| Compound | Symmetry | Functional | Result |
|---|---|---|---|
| As₂Se₂S | C2/m | rev-vdW-DF2 | cell volume 464.6 Å³; number of formula units Z 4 |
| Ga₃In₂Bi₃Sb₂ | C2 | HSE06 hybrid DFT | cell volume 661.5 Å³; number of atoms in the cell 20 |
| SrMgFe₄O₈ | P3̄1m | HSE06 hybrid DFT | cell volume (14 atoms) 172.8 Å³; volume per atom 12.34 Å³ |
| CoSe₂Cl₂ | P2/m | HSE06+D3 | cell volume (Z = 1) 104.6 Å³ |
| Zr₄TiVN₆ | P3m1 | DFT (PBEsol) | cell volume 129.8 Å³; number of formula units Z 1 |
| CdCr₄Se₈ | F4̄3m | r2SCAN meta-GGA | cell volume (52 atoms) 1166 Å³; volume per atom 22.43 Å³ |
| BaSrPb | Pnma | HSE06 hybrid DFT | cell volume (12 atoms) 511.6 Å³ |
| PdSe | P4₂/mmc | SCAN | cell volume 86.17 Å³; number of formula units Z 2; volume per atom 21.54 Å³ |
| CaGaAl | P-6m2 | r2SCAN meta-GGA | cell volume 68.34 Å³; number of atoms in the cell 3 |
| K₄Ca₄AsP₃ | Pmm2 | PET-OMat-S (machine-learned potential) | cell volume 387.4 Å³; number of formula units Z 1 |
| Cs₃As | P6₃cm | optB88-vdW | cell volume 1114 Å³; number of formula units Z 6; volume per atom 46.42 Å³ |
| WC-type HfS | P6̄m2 | PET-OMAD-S (machine-learned potential) | cell volume 33.29 Å³; number of atoms in the cell 2; volume per atom 16.64 Å³ |
| WGeSi | I4mm | DFT (PBE) | cell volume 87.33 Å³; number of atoms in the cell 6 |
| Rb₂Hg₃Br₈ | Cm | r²SCAN+rVV10 | cell volume 912.3 Å³; number of atoms in the cell 26 |
| IrPd₂Ag | P4/mmm | r2SCAN meta-GGA | cell volume 61.24 Å³; number of atoms in the cell 4 |
| LaMn₂Ir₃ | P6/mmm | r2SCAN meta-GGA | cell volume 104.9 Å³; number of formula units Z 1 |
| Li₂InBS₄ | I4̄ | PET-MAD-S 1.6 (machine-learned potential) | cell volume (Z = 2) 302.5 Å³ |
| FeZn₂ | I4/mmm | r2SCAN meta-GGA | cell volume (Z = 2) 78.30 Å³ |
| LaCoO₂Se | Pmm2 | DFT (PBEsol) | cell volume (5 atoms) 77.54 Å³ |
| YGaAlN3 | Cm | MACE-MPA-0+D3(BJ) (machine-learned potential) | cell volume 305.9 Å³; number of formula units Z 4 |
| CrB-type YGe | - | PET-OMAD-S (machine-learned potential) | cell volume (Z = 4) 176.3 Å³ |
| Hf₃Zr₃FeGa₂ | P6̄2m | r2SCAN meta-GGA | cell volume 175.3 Å³; number of atoms in the cell 9 |
| Ag2InScSe3S | P1 | r2SCAN meta-GGA | cell volume 215.2 Å³; number of atoms in the cell 8 |
| La₃Th | P2₁/m | r²SCAN+rVV10 | cell volume (8 atoms) 277.7 Å³ |